Computed values

Sc2O in P63mc
functional: WC
N(E) within ~0.2 eV of E_F: 0.892 states/eV per atom

BₓAl₁₋ₓAs (x = 0.969) in #216, randomly substituted solid solution
functional: DFT-r2SCAN
ΔE_f: -0.1 eV per atom

GaAs (gallium monoarsenide), diffusion of interstitial H, q = +1
functional: DFT-HSE06
E_m (3D): 0.69 eV

AuIn₃P₂Te₂ in #115
functional: DFT (LDA)
polycrystalline shear modulus in the Voigt-Reuss-Hill approximation: 21.38 GPa
VRH Young's modulus: 57.54 GPa
elastic tensor component C11: 91.70 GPa
elastic tensor component C12: 40.43 GPa
elastic tensor component C13: 52.83 GPa
elastic tensor component C33: 82.29 GPa